DFT results

Formula  Symmetry  Theory  Result
InB3N4  P-43m  r2SCAN meta-GGA  c44 152.2 GPa; Poisson's ratio (Hill) 0.276; empirical Vickers hardness estimate 22.25 GPa; longitudinal sound speed in the polycrystalline material 9.542 km s⁻¹; vt (polycrystal) 5.308 km s⁻¹; Debye temperature (elastic) 877.4 K
alpha-KHF2  I4/mcm  DFT (PBEsol)  c44 11.19 GPa; Poisson's ratio (Hill) 0.280; longitudinal sound speed in the polycrystalline material 4.487 km s⁻¹; vt (polycrystal) 2.480 km s⁻¹; Debye temperature (elastic) 347.5 K
Sc2InN3  I4/mmm  PET-OMAD-S (machine-learned potential)  c44 121.9 GPa; Poisson's ratio (Hill) 0.236; longitudinal sound speed in the polycrystalline material 7.766 km s⁻¹; vt (polycrystal) 4.566 km s⁻¹; Debye temperature (elastic) 664.9 K
InAl2AsSb2  I-4m2  PET-OMAD-S+D3(BJ) (machine-learned potential)  c44 30.50 GPa; Poisson's ratio (Hill) 0.321; empirical Vickers hardness estimate 3.501 GPa; longitudinal sound speed in the polycrystalline material 4.241 km s⁻¹; vt (polycrystal) 2.179 km s⁻¹; Debye temperature (elastic) 240.4 K
nickeline (NiAs)  P63/mmc  PET-OMAD-S (machine-learned potential)  c44 53.20 GPa; Poisson's ratio (Hill) 0.364; longitudinal sound speed in the polycrystalline material 5.019 km s⁻¹; vt (polycrystal) 2.321 km s⁻¹; Debye temperature (elastic) 323.1 K
ReAl2  P63/mmc  PET-OMat-S (machine-learned potential)  c44 168.4 GPa; Poisson's ratio (Hill) 0.309
YScAl2N4  R-3m  PET-MAD-S 1.6 (machine-learned potential)  c44 131.3 GPa; Poisson's ratio (Hill) 0.228; longitudinal sound speed in the polycrystalline material 8.918 km s⁻¹; vt (polycrystal) 5.296 km s⁻¹; Debye temperature (elastic) 795.8 K
ZrVN  P4/nmm  PET-OMAD-S (machine-learned potential)  c44 106.5 GPa; Poisson's ratio (Hill) 0.253; longitudinal sound speed in the polycrystalline material 7.326 km s⁻¹; vt (polycrystal) 4.212 km s⁻¹; Debye temperature (elastic) 600.3 K